First-principles data

formula & space group & theory & remark & enthalpy of formation [eV atom⁻¹] & measured \\
\hline
Ca$_2$RhSi$_2$ (calcium rhodium silicide) & C2/m & r2SCAN & - & -0.76 & - \\
Li2AgAuSnS4 & I222 & LDA & - & -0.50 & - \\
Ho$_5$BeS$_4$ (holmium beryllium sulfide) & I4/m & r2SCAN & - & -1.83 & - \\
rock-salt CV & Fm$\bar{3}$m & LDA & - & -0.52 & formation enthalpy -100.9 kJ/mol (NaCl type) \\
Al4Se4BrClI2 & P1 & rVV10 & - & -1.04 & - \\
Zr$_4$TaAl$_3$ intermetallic & I4/mcm & r2SCAN & - & -0.41 & - \\
MgRh3In2 & P-3m1 & r2SCAN & - & -0.60 & - \\
Ca$_2$Y$_4$Pt$_5$Au intermetallic & I4/mmm & optB88-vdW & doubtful: it includes the strain energy of another functional's geometry & -1.17 & - \\
C$_7$H$_7$ClO$_4$ & P$\bar{1}$ & LDA & doubtful: it includes the strain energy of another functional's geometry & -0.65 & - \\
Ca$_2$Ir$_2$Sb (calcium iridium antimonide) & C2/c & r2SCAN & - & -0.71 & - \\
Ca2IrAgC & P4/mmm & LDA & doubtful: it includes the strain energy of another functional's geometry & -0.25 & - \\
Al$_3$AsIn$_2$P$_4$ & R3m & r²SCAN+SOC & - & -0.56 & - \\
Zn$_3$BeSe$_4$ (zinc beryllium selenide) & P$\bar{4}$3m & r2SCAN & - & -0.86 & - \\
Mg$_4$Pd$_2$InGa intermetallic & P$\bar{6}$m2 & r2SCAN & - & -0.46 & - \\
LaCrTaO$_6$ (lanthanum chromium tantalum oxide) & P$\bar{3}$1c & r²SCAN+U & - & -3.04 & - \\
CsAu$_3$Te$_2$ (cesium gold telluride) & P$\bar{3}$m1 & r2SCAN & doubtful: it relaxed to a cell whose proportions differ from the given one's by over 8% & -0.46 & - \\
Pt$_6$Bi$_2$P (platinum bismuth phosphide) & C2/m & r2SCAN & - & -0.19 & - \\
Sr2CaO2I2 & C2/m & r²SCAN-L & doubtful: it includes the strain energy of another functional's geometry & -2.55 & - \\
NaTl$_2$AlF$_6$ (sodium thallium aluminum fluoride) & R$\bar{3}$m & r2SCAN & - & -2.97 & - \\
W$_2$Co$_3$Ge (tungsten cobalt germanide) & P6$_3$/mmc & PBEsol & - & -0.16 & - \\
Pb$_3$Sn$_2$HgTe$_6$ (lead tin mercury telluride) & C2/m & PET-MAD-S 1.6 (machine-learned potential) & - & -0.36 & - \\
CaRu2SiP & I4mm & mBEEF & - & -0.85 & - \\
Cs2PbZn2S4 & C2/m & LDA & doubtful: it includes the strain energy of another functional's geometry & -0.98 & - \\
Rb$_2$HgF$_8$ (rubidium mercury fluoride) & C2/m & r2SCAN & - & -1.63 & - \\
ZrCuGe$_2$ (zirconium copper germanide) & P4/nmm & r2SCAN & - & -0.51 & - \\
U$_3$Cu$_2$Sb$_3$ (uranium copper antimonide) & P6$_3$/mmc & r2SCAN & - & -0.51 & - \\
C8H6Br2O & P212121 & r²SCAN+rVV10 & - & -0.10 & - \\
Ca2La2O2S3 & C2/m & PBEsol & doubtful: it relaxed to a cell whose proportions differ from the given one's by over 8% & -2.60 & - \\
B$_2$CaO$_4$ & P2$_1$/c & r2SCAN & - & -2.91 & B2CaO4 (orthorhombic, Pbcn): formation enthalpy -2031 kJ/mol \\
Ru2Rh2Cu2AlGa & P4mm & PBEsol & - & -0.18 & - \\
TaRuCoPt & Pmmm & r2SCAN & - & -0.41 & - \\
NiPtPd$_8$Bi$_2$ intermetallic & C2/m & HSE06 & - & -0.26 & - \\